* Ag₆Au₅Cu(001) surface (Immm, no. 71), 18.1 Å film: HSE06 hybrid DFT work function 4.50 eV